First-principles data

Mg2Y6Ga3Si (I4mm) by rev-vdW-DF2 => DOS near E_F (about ±0.4 eV) 0.701 states/eV per atom
Co5Fe3 (R-3m, rhombohedral), Ru(Co) defect (next to 8 Co), 1 in 20 by BEEF-vdW => DOS near E_F (about ±0.4 eV) 0.981 states/eV per atom, DOS spin polarization near E_F -70.03 %, total spin moment per cell 67.24 μB, largest local magnetic moment (spin contribution) 2.770 μB
Fe2P-type Pt2Ge by DFT-LDA => DOS near E_F (about ±0.4 eV) 0.231 states/eV per atom
ZnAu4Sr2Ge3 (P-4m2, tetragonal) by DFT-LDA => DOS near E_F (about ±0.4 eV) 0.397 states/eV per atom
InPd9Nb2 (P4/mmm, tetragonal), Pt(Pd) defect (site 4 of 4), 1 in 18 by GGA-PBEsol => DOS near E_F (about ±0.4 eV) 0.755 states/eV per atom
Ca3Cu2O4Br2 (I4/mmm) by DFT-LDA => DOS near E_F (about ±0.4 eV) 0.142 states/eV per atom
Fe2VSi (F-43m, cubic) by r²SCAN (remark: doubtful) => DOS near E_F (about ±0.4 eV) 0.545 states/eV per atom, DOS spin polarization near E_F -38.44 %, largest local magnetic moment (spin contribution) 2.778 μB
AgY2Mg (Fm-3m, cubic) by GGA-PBEsol => DOS near E_F (about ±0.4 eV) 1.058 states/eV per atom
Al2Ag3Au3 (P-62m, hexagonal), neutral Au(Ag) defect, 24-atom cell by HSE => DOS near E_F (about ±0.4 eV) 0.182 states/eV per atom
Ru2BiSb (Pmc21), 1 + 1 superlattice by r²SCAN => DOS near E_F (about ±0.4 eV) 0.844 states/eV per atom
AlSe2 (Pa-3, cubic) by PBEsol+D3(BJ) => DOS near E_F (about ±0.4 eV) 0.605 states/eV per atom
SnAu4Mg2 (C2/m, monoclinic), neutral V(Au) defect (next to 8 Au and 6 Mg), 42-atom cell by SOGGA => DOS near E_F (about ±0.4 eV) 0.301 states/eV per atom
WAlO4 (Cmmm) by SCAN+rVV10 (remark: doubtful: the cell's symmetry or starting geometry may have kept it from a lower structure) => DOS near E_F (about ±0.4 eV) 0.159 states/eV per atom
Ag6AuPd (P-6m2, hexagonal) by DFT-LDA => DOS near E_F (about ±0.4 eV) 0.289 states/eV per atom
B1 TiC by r2SCAN-L => DOS near E_F (about ±0.4 eV) 0.149 states/eV per atom
Zn5CuHf6 (C2/m, monoclinic), neutral V(Hf) defect (next to 1 Cu and 7 Zn), 24-atom cell by HSE03 => DOS near E_F (about ±0.4 eV) 0.677 states/eV per atom
Au12Cu3Zn (P4/mmm), In substituting for Au (site 3 of 5), 4.17% In by GGA-PBEsol (remark: doubtful) => DOS near E_F (about ±0.4 eV) 0.295 states/eV per atom
Al3Ni4Hf (R-3m, rhombohedral), Pb(Al) defect (8-fold site), 1 in 12 by r²SCAN => DOS near E_F (about ±0.4 eV) 0.493 states/eV per atom
Fe7SnAl4 (P-3m1), on the lattice of Fe7GaAl4 by r²SCAN => DOS near E_F (about ±0.4 eV) 0.621 states/eV per atom, DOS spin polarization near E_F -47.42 %, largest local magnetic moment (spin contribution) 2.627 μB
Ni5Pd4Fe4 (I4/m, tetragonal) by GGA-PBEsol => DOS near E_F (about ±0.4 eV) 0.862 states/eV per atom, DOS spin polarization near E_F -59.30 %, polycrystalline shear modulus in the Voigt-Reuss-Hill approximation 75.00 GPa, Hill Young's modulus E_H 200.4 GPa, second-order elastic constant C11 281.7 GPa, second-order elastic constant C12 154.1 GPa
shandite-type Tl2Pd3S2, Sn(Tl) defect (8-fold site), 1 in 8 by r²SCAN => DOS near E_F (about ±0.4 eV) 0.503 states/eV per atom
BiPd12Mn2Sb (I4/mmm, tetragonal), spins ferromagnetic by revTPSS => DOS near E_F (about ±0.4 eV) 0.671 states/eV per atom, DOS spin polarization near E_F 6.43 %, largest local magnetic moment (spin contribution) 3.979 μB
Al8IrNiFe6 (I4/mmm, tetragonal) by BEEF-vdW => DOS near E_F (about ±0.4 eV) 0.845 states/eV per atom, DOS spin polarization near E_F -49.74 %, largest local magnetic moment (spin contribution) 0.808 μB
MoTa2Se4Te2 (P3m1, trigonal), neutral V(Ta) defect (site 1 of 2), 36-atom cell by rev-vdW-DF2 (remark: doubtful: the cells may differ in a second way, such as a distortion that only some of them made, so their differences needn't come from the stated change) => DOS near E_F (about ±0.4 eV) 0.580 states/eV per atom
InB2N2P (P3m1, trigonal) by GGA-PBEsol => DOS near E_F (about ±0.4 eV) 0.053 states/eV per atom
Ti4Ir (I4/m) by DFT-LDA => DOS near E_F (about ±0.4 eV) 1.302 states/eV per atom
Ga3NiRh2 (P4/mmm, tetragonal), neutral V(Rh) defect, 24-atom cell by optB88-vdW => DOS near E_F (about ±0.4 eV) 0.464 states/eV per atom
Ti5Si3 (P6_3/mcm, hexagonal), Sb(Si) defect, 1 in 18 by TM => DOS near E_F (about ±0.4 eV) 0.715 states/eV per atom
Ru3VSi2 (P4/mmm, tetragonal) by GGA-PBEsol => DOS near E_F (about ±0.4 eV) 0.532 states/eV per atom, DOS spin polarization near E_F 3.31 %, largest local magnetic moment (spin contribution) 0.249 μB
Fe3Co2Pd (P4/mmm), Pt substituting for Fe (site 3 of 3), 16.7% Pt by r²SCAN => DOS near E_F (about ±0.4 eV) 0.577 states/eV per atom, DOS spin polarization near E_F -57.08 %, total spin moment per cell 23.09 μB, largest local magnetic moment (spin contribution) 3.085 μB
LaMgSb2 (P4/nmm, tetragonal), neutral La(i) defect, 64-atom cell by r²SCAN => DOS near E_F (about ±0.4 eV) 0.432 states/eV per atom
Ag2Zn2Cd6Sr (Amm2, orthorhombic) by vdW-DF-C09 => DOS near E_F (about ±0.4 eV) 0.364 states/eV per atom